Computed values

formula  symmetry  theory  result  experiment
C4Fe5La2  No. 69  r²SCAN  E_above_hull 223 meV atom⁻¹; cohesive energy (E_coh) 5.56 eV/atom; density of states at the Fermi level 0.56 per eV per atom; bare Sommerfeld coefficient 14.4 mJ/(mol K²); theoretical density 7.76 g/cc  -
Nb7V  No. 139  r²SCAN  E_above_hull 31 meV atom⁻¹; cohesive energy (E_coh) 6.19 eV/atom; density of states at the Fermi level 1.25 per eV per atom; bare Sommerfeld coefficient 23.60 mJ/(mol K²); theoretical density 8.26 g/cc  -
ZnZr7  No. 225  r²SCAN  E_above_hull 136 meV atom⁻¹; cohesive energy (E_coh) 5.11 eV/atom; density of states at the Fermi level 1.59 per eV per atom; bare Sommerfeld coefficient 30.00 mJ/(mol K²); theoretical density 6.59 g/cc  -
Cr2HfS6Sc  No. 146  r²SCAN  E_above_hull 67 meV atom⁻¹; cohesive energy (E_coh) 4.98 eV/atom; density of states at the Fermi level 0.34 per eV per atom; bare Sommerfeld coefficient 8.1 mJ/(mol K²); theoretical density 4.42 g/cc; formation enthalpy with spin-orbit coupling -1.470 eV/atom  -
Y2ZrIr3  P63/mmc  r²SCAN  E_above_hull 0.0 meV atom⁻¹; cohesive energy (E_coh) 6.81 eV/atom; density of states at the Fermi level 0.48 per eV per atom; bare Sommerfeld coefficient 6.78 mJ/(mol K²); theoretical density 12.05 g/cc; formation enthalpy with spin-orbit coupling -0.916 eV/atom  -
Ca3PaN4  P2/c  r²SCAN  E_above_hull 74 meV atom⁻¹; cohesive energy (E_coh) 5.37 eV/atom; density of states at the Fermi level 0.48 per eV per atom; bare Sommerfeld coefficient 9.12 mJ/(mol K²); theoretical density 5.56 g/cc; formation enthalpy with spin-orbit coupling -1.430 eV/atom  -
Co2Hf2Zr3  No. 12  r²SCAN  E_above_hull 89 meV atom⁻¹; cohesive energy (E_coh) 5.75 eV/atom; density of states at the Fermi level 0.97 per eV per atom; bare Sommerfeld coefficient 15.96 mJ/(mol K²); theoretical density 9.24 g/cc; formation enthalpy with spin-orbit coupling -0.150 eV/atom  -
AlPd2Zr2  No. 127  r²SCAN  E_above_hull 57 meV atom⁻¹; cohesive energy (E_coh) 5.33 eV/atom; density of states at the Fermi level 0.56 per eV per atom; bare Sommerfeld coefficient 6.60 mJ/(mol K²); theoretical density 7.56 g/cc  -
Ga3Y4Zn  No. 44  r²SCAN  E_above_hull 14 meV atom⁻¹; cohesive energy (E_coh) 3.97 eV/atom; density of states at the Fermi level 0.58 per eV per atom; bare Sommerfeld coefficient 10.88 mJ/(mol K²); theoretical density 5.49 g/cc  -
Cr2Te2BrCl  Pmm2  r2SCAN+rVV10  E_above_hull 36 meV atom⁻¹; cohesive energy (E_coh) 3.36 eV/atom; density of states at the Fermi level 0.19 per eV per atom; bare Sommerfeld coefficient 2.70 mJ/(mol K²); theoretical density 5.16 g/cc; formation enthalpy with spin-orbit coupling -0.810 eV/atom  -
NiS  P42/mnm  r²SCAN  E_above_hull 26 meV atom⁻¹; cohesive energy (E_coh) 4.26 eV/atom; density of states at the Fermi level 0.66 per eV per atom; bare Sommerfeld coefficient 3.14 mJ/(mol K²); theoretical density 4.72 g/cc  NiS (NiAs type, P63/mmc): Sommerfeld coefficient = 6 mJ/(mol K²) (approximate, metallic high-temperature or high-pressure phase); NiS (millerite, R3m): density = 5.5 g/cm³ (specific gravity); NiS (phase not stated): cohesive energy = 797 kJ/mol (heats of formation)
CoTi2Zn2  No. 139  r²SCAN  E_above_hull 117 meV atom⁻¹; cohesive energy (E_coh) 3.63 eV/atom; density of states at the Fermi level 0.61 per eV per atom; bare Sommerfeld coefficient 7.25 mJ/(mol K²); theoretical density 6.61 g/cc  -
Al3PdTa2  No. 194  r²SCAN  E_above_hull 0.0 meV atom⁻¹; cohesive energy (E_coh) 5.71 eV/atom; density of states at the Fermi level 0.29 per eV per atom; bare Sommerfeld coefficient 4.14 mJ/(mol K²); theoretical density 9.88 g/cc; formation enthalpy with spin-orbit coupling -0.576 eV/atom  -
Pd2SnTi  No. 139  r²SCAN  E_above_hull 17 meV atom⁻¹; cohesive energy (E_coh) 4.65 eV/atom; density of states at the Fermi level 0.48 per eV per atom; bare Sommerfeld coefficient 4.56 mJ/(mol K²); theoretical density 9.55 g/cc; formation enthalpy with spin-orbit coupling -0.611 eV/atom  -
CuNb2Zn  No. 123  r²SCAN  E_above_hull 94 meV atom⁻¹; cohesive energy (E_coh) 4.57 eV/atom; density of states at the Fermi level 0.83 per eV per atom; bare Sommerfeld coefficient 7.84 mJ/(mol K²); theoretical density 8.51 g/cc  -
AgBa2Pd  No. 225  r²SCAN  E_above_hull 49 meV atom⁻¹; cohesive energy (E_coh) 3.14 eV/atom; density of states at the Fermi level 0.50 per eV per atom; bare Sommerfeld coefficient 4.72 mJ/(mol K²); theoretical density 6.53 g/cc  -